Calculated properties

montroydite (HgO) (Pnma) | r²SCAN+D3(BJ) | cell volume (Z = 4): 129.8 Å³
LiPbOI (C2/m) | DFT (PBE) | cell volume (Z = 4): 420.6 Å³
Fe3Co4Al (P4/mmm, No. 123) | r2SCAN meta-GGA | cell volume: 91.52 Å³ | number of atoms in the cell: 8
WC-type NbN | MACE-MPA-0 (machine-learned potential) | cell volume (2 atoms): 21.83 Å³ | volume per atom: 10.91 Å³
Ir2CuNiAl4 (C222, No. 21) | DFT (PBEsol) | cell volume: 209.1 Å³ | number of atoms in the cell: 16
Y6RhGa2 (P-62m, No. 189) | r2SCAN meta-GGA | cell volume (Z = 1): 231.2 Å³
Na13Pb2 (P-1, No. 2) | r2SCAN meta-GGA | cell volume: 490.5 Å³ | number of formula units Z: 1
Sr2Pd8Al9 (R-3m, No. 166) | DFT (PBE) | cell volume (hexagonal axes, 57 atoms): 991.2 Å³ | volume per atom: 17.39 Å³
K2BaTa2O7 (I4/mmm) | r2SCAN meta-GGA | cell volume: 353.3 Å³ | number of atoms in the cell: 24
SrZrPbO5 (P-1, No. 2) | SevenNet-0 (machine-learned potential) | cell volume: 255.9 Å³ | number of formula units Z: 2
Cu3As (P63cm) | r2SCAN meta-GGA | cell volume: 319.7 Å³ | number of formula units Z: 6 | volume per atom: 13.32 Å³
TlAg2CaF8 (P2/m) | r2SCAN meta-GGA | cell volume: 164.6 Å³ | number of formula units Z: 1
LuNi4B (P6/mmm, No. 191) | r2SCAN meta-GGA | cell volume (Z = 2): 141.8 Å³
CoPt2AgAl4 (Pmmm, No. 47) | r2SCAN meta-GGA | cell volume (Z = 1): 112.7 Å³
CoTcCl6 (C2/c, No. 15) | r²SCAN+U | cell volume: 795.5 Å³ | number of atoms in the cell: 32
AuVCl6 (P2_1/c, No. 14) | r²SCAN+U+rVV10 | cell volume: 783.4 Å³ | number of formula units Z: 4